{"formula": "Cu3In2", "sg": "P-3m1", "xc": "r2SCAN+rVV10", "cell volume V [Å³]": 81.82, "number of atoms in the cell": 5}